tetragonal CeIrBe [P4/nmm, no. 129]; r²SCAN (remark: the magnetic order is undecided); total magnetic moment: 0.00 μB per formula unit
MnB [Cmcm]; GGA-PBEsol; total magnetic moment: 1.63 μB per formula unit
cubic CeRh₃ [Pm-3m, no. 221]; GGA-PBEsol; total magnetic moment: 0.00 μB per formula unit
tetragonal Sm₈Bi₃O₉ [I-4m2, no. 119]; r2SCAN+rVV10 (remark: 4f moments left out); total magnetic moment: 0.00 μB per formula unit
monoclinic MnFeB₈ [P2/m, no. 10]; GGA-PBE; total magnetic moment: 0.46 μB per formula unit
rhombohedral Al₆Sb₄Te₃ [R3, no. 146]; r2SCAN+rVV10; total magnetic moment: 0.00 μB per formula unit
tetragonal Sr₃Sn₂O₇ [I4/mmm, no. 139]; r²SCAN; total magnetic moment: 0.00 μB per formula unit
AuBi2I [P-3m1]; r²SCAN; total magnetic moment: 0.00 μB per formula unit
orthorhombic Re₃CoOs [Pmma, no. 51]; r²SCAN (remark: the magnetic order is undecided); total magnetic moment: 0.32 μB per formula unit
rhombohedral Mn₃SnN [R-3m, no. 166]; optB88-vdW; total magnetic moment: 0.00 μB per formula unit
trigonal Rb₁₂Ag₃O₅ [P-3m1, no. 164]; r2SCAN+rVV10; total magnetic moment: 0.00 μB per formula unit
orthorhombic NiGeAs [Pmn2₁, no. 31]; r²SCAN; total magnetic moment: 0.00 μB per formula unit
hexagonal K₃ScSi₂O₇ [P6₃/mmc, no. 194]; r2SCAN+rVV10; total magnetic moment: 0.00 μB per formula unit
tetragonal CoCuAl₂ [P4/mmm, no. 123]; LDA; total magnetic moment: 0.18 μB per formula unit
orthorhombic Ta₂W₂Mo₂C₃N₃ [Imm2, no. 44]; r²SCAN; total magnetic moment: 0.00 μB per formula unit
rhombohedral CsRbF₂ [R-3m, no. 166]; r2SCAN+rVV10; total magnetic moment: 0.00 μB per formula unit
orthorhombic Na₂Gd₂MgS₅ [Cmcm, no. 63]; GGA-PBE; total magnetic moment: 0.00 μB per formula unit
orthorhombic W₃Mo₂O₁₅ [Pnma, no. 62]; r2SCAN+U+rVV10; total magnetic moment: 0.00 μB per formula unit
Ta5VPtSb [Pmm2]; GGA-PBEsol (remark: another spin order may be lower); total magnetic moment: 1.12 μB per formula unit
rhombohedral cobalt aluminide (CoAl) [R-3m, no. 166]; GGA-PBEsol (remark: another spin order may be lower); total magnetic moment: 0.60 μB per formula unit
triclinic C₃₀H₂₈Co₂N₆O₁₀ [P-1, no. 2]; r2SCAN+rVV10; total magnetic moment: 0.00 μB per formula unit
BaFe2Si [P63/mmc]; HSE (remark: doubtful: the cell isn't fully relaxed; another spin order may be lower); total magnetic moment: 5.50 μB per formula unit
monoclinic MoNi₂Pd₆ [C2/m, no. 12]; r²SCAN; total magnetic moment: 0.00 μB per formula unit
triclinic Nb₅VO₁₅ [P-1, no. 2]; r²SCAN; total magnetic moment: 0.00 μB per formula unit
monoclinic Si₂OS₃ [C2, no. 5]; r2SCAN+D4; total magnetic moment: 0.00 μB per formula unit
trigonal MnFeRu₂Ga₂ [P-3m1, no. 164]; r²SCAN (remark: the magnetic order is undecided); total magnetic moment: 0.00 μB per formula unit
tetragonal Li₂SrHg₂ [I4/mmm, no. 139]; GGA-PBEsol; total magnetic moment: 0.00 μB per formula unit
cubic NaFePd₂ [Fm-3m, no. 225]; r²SCAN; total magnetic moment: 3.8 μB per formula unit
MnPd2Co [I4/mmm]; LDA (remark: another spin order may be lower); total magnetic moment: 5.81 μB per formula unit
monoclinic PdCo₂ [C2/c, no. 15]; GGA-PBE (remark: another spin order may be lower); total magnetic moment: 3.82 μB per formula unit
palmierite-type strontium phosphate; r2SCAN+rVV10; total magnetic moment: 0.00 μB per formula unit
rhombohedral Ba₄ZrTaRu₂O₁₂ [R-3m, no. 166]; r²SCAN (remark: another spin order may be lower); total magnetic moment: 3.0 μB per formula unit